{"compound": "tetragonal BiCa₄Te₂I", "space_group": "I4/mmm", "method": "r2SCAN+rVV10", "remark": "doubtful", "CBM effective mass [m_e]": 0.34}
{"compound": "orthorhombic Ga₇Co₅Y", "space_group": "Imm2", "method": "r2SCAN", "principal EFG component Vzz at the Y site [×10²¹ V/m²]": -1.88, "EFG asymmetry parameter η at the Y site": 0.46}
{"compound": "CrB-type ScSi", "space_group": "Cmcm", "system": "at 8 GPa", "method": "r2SCAN", "atomic volume [Å^3/atom]": 17.0}
{"compound": "monoclinic In₅MoZr₆", "space_group": "P2/m", "method": "r2SCAN", "imaginary part of the dielectric constant due to interband transitions at 0.5 eV": 63, "imaginary part of the dielectric constant due to interband transitions at 0.75 eV": 47, "imaginary part of the dielectric constant due to interband transitions at 1 eV": 37, "imaginary part of the dielectric constant due to interband transitions at 1.25 eV": 30, "imaginary part of the dielectric constant due to interband transitions at 1.5 eV": 24, "imaginary part of the dielectric constant due to interband transitions at 2 eV": 23}